compound  symmetry  method  result
Y<sub>4</sub>PS<sub>2</sub>  C2/m  DFT-r2SCAN  wavelength (dip in reflectance) 420 nm; reflectance (dip in reflectance) 28 %
Na<sub>3</sub>PaO<sub>4</sub>  Fmmm  DFT-r2SCAN  electron density of states mass 18 m_e; effective density of conduction states at 300 K 1.9e+21 per cm³; distance to the next conduction band 0.09 eV; hole mass 2.2 m_e; hole density of states mass 2.4 m_e; effective density of valence states at 300 K 9.6e+19 per cm³